Computed values

formula; method; supersaturation expressed as a chemical potential difference [eV]
diamond (C) containing 10^19 Be atoms/cm³ after growth at 900 °C; r2SCAN; 3.77